Calculations on SrAg<sub>6</sub>In<sub>2</sub> [P4/mmm] with DFT-r2SCAN (remark: metallic, and in good metals electrons carry most of the heat) yield a bulk/shear modulus ratio of 3.62, a longitudinal acoustic velocity of 3.27 km s⁻¹, a transverse elastic wave velocity v<sub>t</sub> of 1.47 km s⁻¹, an average elastic wave velocity v<sub>m</sub> of 1.66 km s⁻¹, a Debye temperature θ<sub>D</sub> of 176 K and an amorphous limit of the lattice thermal conductivity of 0.44 W m⁻¹ K⁻¹.
Calculations on P6<sub>3</sub>/mmc Nb<sub>2</sub>AlC(0001)/Pnma GeS(100) with r2SCAN+rVV10 (remark: this method failed a lab check: work of separation) yield a work of separation of 2.73 J m-2.
Calculations on GeSb<sub>4</sub>As<sub>3</sub> [R3m] with DFT-r2SCAN yield a magnetic moment of 0.00 μB per atom.
With HSE06+SOC, we obtain for electrons in chalcostibite CuSbS2 [Pnma] a Seebeck coefficient at 300 K and a carrier concentration of 1e+18 cm⁻³ of -617 uV/K, a Seebeck coefficient at 300 K and a carrier concentration of 1e+19 cm⁻³ of -419 uV/K, a Seebeck coefficient at 300 K and a carrier concentration of 1e+20 cm⁻³ of -228 uV/K and a Seebeck coefficient at 300 K and a carrier concentration of 1e+21 cm⁻³ of -74 uV/K.
Calculations on RbSn<sub>2</sub>Cl<sub>5</sub> [I4/mcm] with r2SCAN+rVV10 yield an electron mass m* in the basal (ab) plane of 0.38 m_0.
With DFT-HSE06, we obtain for Cu2InAlSe2S2 [P1] a computed band gap of 1.77 eV.
Calculations on a P dopant on a N site in Sc<sub>4</sub>SnBiN<sub>2</sub> [P-6m2] (1 of 8 replaced) with DFT-r2SCAN yield a DOS within ~0.4 eV of E<sub>F</sub> of 0.432 states/eV per atom.
Calculations on a B dopant on a C site (site 6 of 8) in TiSi<sub>7</sub>C<sub>8</sub> [Cm] (1 of 16 replaced) with r2SCAN+rVV10 yield a computed largest energy gap near the Fermi level of 0.739 eV and a computed gap between the highest occupied and lowest unoccupied levels of 0.739 eV.
With DFT-r2SCAN, we obtain for CaRh<sub>12</sub>B<sub>6</sub> [R-3m] a width of the hyperbolic region of 0.00 eV and an interband ε<sub>2</sub> averaged over 800–2500 nm of 45.
With DFT-HSE06, we obtain for ordered CdS<sub>0.5</sub>Te<sub>0.5</sub> [R3m] a computed band gap of 0.84 eV.
Calculations on a N dopant on an O site in 2H-copper aluminum oxide with r2SCAN with HSE06 band edges (remark: further charges may be stable) yield a (0/-1) defect level above the top of the valence band of 0.83 eV and a (0/-1) defect level below the bottom of the conduction band of 2.66 eV.
With DFT-r2SCAN, we obtain for Na<sub>4</sub>Co<sub>7</sub>O<sub>16</sub> [P2<sub>1</sub>] a ΔH<sub>f</sub> of -1.25 eV atom⁻¹.
With DFT-HSE06, we obtain for α-samarium(III) sulfide [Pnma] an electronic dielectric constant of 6.85, a refr. index of 2.62, a birefringence δ of 0.036, an electronic zero-frequency reflectivity R(0) of 0.200 and an electronic dipole polarizability of 18.1 Å³ per formula unit.
With r2SCAN+rVV10, we obtain for I4/mcm W<sub>5</sub>Si<sub>3</sub>(110)/Fd-3m Si(111) a minimum interfacial distance of 2.31 Å and an interface dipole of 0.0404 eV.
With DFT-r2SCAN, we obtain for Mg<sub>4</sub>AlB<sub>10</sub> [P6/mmm] an interband contribution to ε<sub>2</sub> at 3 eV of 4.7 and an interband contribution to ε<sub>2</sub> at 5 eV of 7.3.
Calculations on antisite Mo on the Er sublattice in ErMoO<sub>4</sub>F [P2<sub>1</sub>/c] with DFT-HSE06 (remark: 4f levels left out) yield a (0/-1) defect level above the top of the valence band of 4.67 eV and a (0/-1) defect level below the bottom of the conduction band of 0.57 eV.
With r2SCAN+rVV10, we obtain for In<sub>4</sub>Al<sub>4</sub>Se<sub>3</sub>S<sub>5</sub> [Pm] an electron effective mass of 0.30 m_0.
Calculations on U2N3 [P-3m1] with DFT-r2SCAN yield a color coordinate L* of 63, a color coordinate a* of -3, a color parameter b* of -8 and a chroma (C*<sub>ab</sub>) of 8.
Calculations on Ca<sub>3</sub>Hf<sub>2</sub>ZrN<sub>6</sub> [C2/m] with DFT-r2SCAN yield a Ca a-axis RMS displacement at 298 K of 0.065 Å, a square root of the b-axis mean-square displacement of Ca at 298 K of 0.065 Å, a 298 K rms displacement ⟨u_c²⟩^(1/2) of calcium atoms of 0.064 Å, a Hf a-axis RMS displacement at 298 K of 0.057 Å, a square root of the b-axis mean-square displacement of Hf at 298 K of 0.057 Å and a 298 K rms displacement ⟨u_c²⟩^(1/2) of hafnium atoms of 0.057 Å.
With DFT-r2SCAN, we obtain for LaAsP [P2<sub>1</sub>/c] a Bader partial charge averaged over La sites of 1.66 e, a Bader partial charge averaged over As sites of -0.53 e and a Bader partial charge averaged over P sites of -1.13 e.
Calculations on BaGaB<sub>4</sub>O<sub>8</sub>(OH)·H<sub>2</sub>O [C2/c] with DFT-r2SCAN yield a computed minimum vertical gap between the valence and conduction bands of 5.87 eV.
With DFT-r2SCAN, we obtain for YPd<sub>4</sub>Zn<sub>8</sub> [I4/mmm] a Drude plasma frequency of 5.48 eV, a root-mean-square Fermi velocity of 6.55 ×10⁵ m/s, a bulk resistivity × electron mean free path of 11.5 ×10⁻¹⁶ Ω m², a smallest intraband plasma frequency of 4.12 eV, a largest intraband plasma frequency of 6.04 eV and a resistivity–mean free path product along the best axis of 9.76 ×10⁻¹⁶ Ω m².
With DFT-r2SCAN, we obtain for Ca<sub>4</sub>Au<sub>3</sub>Ge [Pmm2] a Bader partial charge averaged over Ca sites of 1.39 e, a Bader partial charge averaged over Au sites of -1.40 e and a Bader partial charge averaged over Ge sites of -1.38 e.
Calculations on C<sub>8</sub>H<sub>8</sub>N<sub>2</sub>S<sub>2</sub> [P2<sub>1</sub>/c] with r2SCAN+rVV10 yield a ⟨V<sub>Bader</sub>⟩(C) of 10.1 Å^3, a ⟨V<sub>Bader</sub>⟩(H) of 4.5 Å^3, a ⟨V<sub>Bader</sub>⟩(N) of 16.7 Å^3 and a ⟨V<sub>Bader</sub>⟩(S) of 30.6 Å^3.